Calculated properties

(10-11) Ga6Zn8Cu3Y2 surface (R-3m) by GGA-PBEsol → WF 4.2 eV
Mn(H2PO4)2·2H2O (P21/c) by r²SCAN+U+rVV10 → m_e* (10° from a*) 0.52 m_0, electron effective mass perpendicular to that direction 0.50 m_0
SrLa4Al4TiO15 (Cmmm) by r²SCAN → single-crystal elastic constant C44 157 GPa, single-crystal elastic constant C55 157 GPa, single-crystal elastic constant C66 108 GPa
Rb3CaHg2Br9 (P-3m1) by r²SCAN+rVV10 → Bader partial charge averaged over Rb sites 0.89 e, Bader partial charge averaged over Ca sites 1.53 e, Bader partial charge averaged over Hg sites 0.79 e, Bader partial charge averaged over Br sites -0.64 e
(110) Cu3YLa2O6 surface (C2/m), 10.8 Å slab by GGA-PBEsol → CBM depth below vacuum 1.6 eV
TiInBa2S5 (Cmc2_1) by r²SCAN+rVV10 → n-type DOS effective mass 12 m_0, 300 K effective density of conduction-band states N_C 1e+21 per cm³, energy of the next same-spin conduction band above the lowest conduction band 0.02 eV, effective hole mass 7.0 m_0, m*_DOS,h 12 m_0, N_v at room temperature 1e+21 per cm³
ZnCu2Zr (Fm-3m) by r²SCAN → 4d-projected electron count per Zr site in the occupied bands 3.7, occupied Zr 4d band centre relative to E_F -2.25 eV, 3d-projected electron count per Cu site in the occupied bands 9.7, occupied Cu 3d band centre relative to E_F -3.32 eV, 3d-projected electron count per Zn site in the occupied bands 9.9, occupied Zn 3d band centre relative to E_F -7.13 eV
Y3Ru8B6 (Fmmm) by r²SCAN → 4d-projected electron count per Y site in the occupied bands 1.9, occupied Y 4d band centre relative to E_F -2.46 eV, 4d-projected electron count per Ru site in the occupied bands 7.2, occupied Ru 4d band centre relative to E_F -2.63 eV, 2p-projected electron count per B site in the occupied bands 2.3, occupied B 2p band centre relative to E_F -3.67 eV
I-42d CuGaTe2(110) on F-43m CdS(110) by r²SCAN+rVV10 → valence-band edge of CuGaTe2 above that of CdS 1.71 eV
Si2CSn (Fmm2) by mBJ → electron effective mass m* 0.19 m_0
Bi2NiCe (P4/nmm) by r²SCAN+rVV10 → density of states at the Fermi level with spin-orbit coupling 0.73 per eV per atom
ScNi on BeTe(001) by r²SCAN with HSE06 band edges (remark: this method failed its lab check) → n-type Schottky barrier 1.43 eV, p-type Schottky barrier 0.98 eV
Sn7Ni2La3 (Cmmm) by r²SCAN → NN Ni–Sn separation 2.47 angstrom, NN La–Sn separation 3.23 angstrom
CuFeIn2O5 (P-6m2) by r²SCAN+U+rVV10 → heat of formation -1.6 eV/atom
HfNpS4 (C2/m) by r²SCAN+rVV10 → energy above the convex hull 86 meV atom⁻¹, crystal binding energy relative to isolated atoms 5.73 eV/atom, crystallographic density D_x 6.05 g/cm^3, formation energy per atom including spin-orbit coupling -1.742 eV/atom
Sr2Ga3 (Fdd2) by r²SCAN → ρλ product along the least favorable axis 39.0 ×10⁻¹⁶ Ω m²
NaKS (Pnma), S_i by HSE (remark: further charges may be stable) → (−2/0) charge transition level above the VBM 3.41 eV, (−2/0) charge transition level below the CBM 0.21 eV
Bi2In2La (Cmcm) by r²SCAN+rVV10 → crystallographic density D_x 8.85 g/cm^3
FeB4 contact to β-Ga2O3(100) by r²SCAN → γ_int 2.70 J/m²
RuNiV2 (P4/mmm) by r²SCAN → main component V_zz of the EFG tensor at V 0.78 ×10²¹ V/m², η_Q(V) 0.55, magnitude of e²qQ/h at the V site 0.980 MHz, highest NQR transition frequency for V 0.203 MHz, main component V_zz of the EFG tensor at Ni -0.29 ×10²¹ V/m², η_Q(Ni) 0.00
MAX-phase InZr2N, temp. 300 K by r²SCAN → cubic force at classical thermal amplitudes (% of harmonic) 14, percentage contribution of four-phonon processes to the scattering of heat-carrying phonons 7, percentage of lattice thermal conductivity from wave-like tunnelling 0.00
VBaCsSe4 (P2_1/m) by r²SCAN+rVV10 shifted to the HSE06 gap → zero-frequency electronic refractive index 2.45, electronic contribution to the dielectric constant 6.00, index of refraction at 589 nm 2.99, optical anisotropy Δn in the long-wavelength limit 0.158, birefringence (λ = 589 nm) 0.545, direct optical absorption onset E_onset at 1 μm⁻¹ 2.06 eV
CsTl2AcCl6 (R3) by r²SCAN+rVV10 → calculated E_gap 4.5 eV
Mg(0001) (P6_3/mmc) deposited on CrB(010) (Cmcm), lattice match 3 by r²SCAN+rVV10 → work of separation 3.35 J/m², shortest interatomic distance across the interface 2.46 angstrom, contact potential difference (CPD) -0.337 eV